Simulation summary

Q: What does r2SCAN + spin-orbit coupling give for orthorhombic BaSrZnP2 in Cmc2_1 (remark: The undoped crystal's own electrons and holes change the coefficient by 10 μV/K or more up to 10¹⁸ per cm³ at 900 K, and the second set's often at heavier doping and lower temperature too. Those values hang on the gap, and on giving electrons and holes the same relaxation time. r2SCAN usually makes a gap too narrow. HSE06 gives these bands a gap of 1.28 eV)?
A: The n$_{i}$(600 K) is 4.3e+15 cm⁻³ and the n$_{i}$(900 K) is 1.9e+17 cm⁻³.

Task: estimate the HSE06 + spin-orbit coupling result for vacancy-ordered double perovskite Rb$_{2}$PdBr$_{6}$.
Answer: n$_{i}$(600 K) 1.2e+15 cm⁻³ and n$_{i}$(900 K) 1.3e+17 cm⁻³

Task: estimate the r2SCAN + spin-orbit coupling result for HfS2 in R-3m (remark: The undoped crystal's own electrons and holes change the coefficient by 10 μV/K or more up to 10¹⁸ per cm³ at 900 K, and the second set's often at heavier doping and lower temperature too. Those values hang on the gap, and on giving electrons and holes the same relaxation time. r2SCAN usually makes a gap too narrow. HSE06 gives these bands a gap of 1.80 eV).
Answer: n$_{i}$(600 K) 7.6e+14 cm⁻³ and n$_{i}$(900 K) 9.1e+16 cm⁻³

Q: What does r2SCAN + spin-orbit coupling give for Rb$_{2}$Hg$_{2}$PdCl$_{8}$ in C2/m, #12 (remark: The holes are so heavy that they may hop rather than move in bands, which the calculation assumes)?
A: The n$_{i}$(900 K) is 1e+16 cm⁻³.

Task: estimate the r2SCAN + spin-orbit coupling result for Ca3InAs2N in Immm (remark: The undoped crystal's own electrons and holes change the coefficient by 10 μV/K or more up to 10¹⁹ per cm³ at 300 K, up to 10²⁰ at 600 K and up to 10²⁰ at 900 K, and the second set's often at heavier doping and lower temperature too. Those values, of which some even have their sign reversed, hang on the gap, and on giving electrons and holes the same relaxation time. r2SCAN usually makes a gap too narrow. HSE06 gives these bands a gap of 0.02 eV).
Answer: n$_{i}$(300 K) 3e+18 cm⁻³, n$_{i}$(600 K) 1.3e+19 cm⁻³ and n$_{i}$(900 K) 3.4e+19 cm⁻³

Q: What does HSE06 + spin-orbit coupling give for Cu$_{2}$TiTe$_{3}$ in C2/m, #12?
A: The n$_{i}$(300 K) is 5.5e+16 cm⁻³, the n$_{i}$(600 K) is 3.6e+18 cm⁻³ and the n$_{i}$(900 K) is 2e+19 cm⁻³.

Task: estimate the HSE06 + spin-orbit coupling result for CuS$_{2}$F in C222$_{1}$, #20.
Answer: n$_{i}$(300 K) 5.3e+20 cm⁻³, n$_{i}$(600 K) 5.5e+20 cm⁻³ and n$_{i}$(900 K) 5.9e+20 cm⁻³

Task: estimate the r2SCAN + spin-orbit coupling result for Mg2NiH4 in C2/c.
Answer: n$_{i}$(900 K) 3.4e+15 cm⁻³